Simulation summary

Q: What does DFT-LDA give for ZrRu₄Si₃ (space group P4/mmm)?
A: The E_form is -0.71 eV per atom.

Task: estimate the r²SCAN result for Pd3In (space group Pm-3m).
Answer: c44 69.43 GPa, polycrystalline Poisson's ratio ν (Hill average) 0.377, polycrystalline longitudinal sound velocity 4.420 km s⁻¹, transverse acoustic velocity vT in polycrystalline form 1.963 km s⁻¹ and θD from elastic constants 261.4 K